With r2SCAN+rVV10, we obtain for TmOI in P4/nmm a heat of formation of -3.10 eV/atom.